When MnZrF6 (space group R-3) is calculated with HSE06+BSE, the ground-state direct-exciton binding energy is 1.836 eV and the BSE refractive index at 589 nm is 1.452.
When C$_{3}$IN (space group P2$_{1}$/m) is calculated with HSE06+BSE, the ground-state direct-exciton binding energy is 2.127 eV and the optical gap (lowest bright exciton) is 3.788 eV.